Compound  Symmetry  Functional  Volume [Å³ per atom]
AlIBr2  Cm, No. 8  rev-vdW-DF2  30.3